First-principles data

Within r2SCAN, NbC (niobium carbide) (P63/mmc, #194) is found to have a conventional cell volume of 89.68 Å³, a number of atoms in the cell of 8 and a volume per atom of 11.21 Å³.
Within r2SCAN, SrSn2Se5 (Pna21) is found to have a conventional cell volume (Z = 4) of 925.4 Å³.
Within B3LYP, GaNaGeSeS3 (P1, #1) is found to have a conventional cell volume of 187.5 Å³ and a number of formula units Z of 1.
Within PET-MAD-S 1.6 (machine-learned potential), K4Na2SbBi (P-6m2) is found to have a conventional cell volume (Z = 1) of 310.6 Å³ and a volume per atom of 38.82 Å³.
Within r2SCAN+U, ZnCrO5P (C2/c, #15) is found to have a conventional cell volume (Z = 4) of 359.7 Å³.
Within r2SCAN, AlZnYLa (Imm2, #44) is found to have a conventional cell volume of 202.7 Å³, a number of atoms in the cell of 8 and a volume per atom of 25.33 Å³.
Within r2SCAN, Pb2In8Tl (C2/m, #12) is found to have a conventional cell volume of 609.2 Å³, a number of atoms in the cell of 22 and a volume per atom of 27.69 Å³.
NaNiO2 (sodium nickel oxide) (Pmmn, #59) was studied in PBEsol, where its conventional cell volume equals 78.52 Å³ and its number of atoms in the cell equals 8.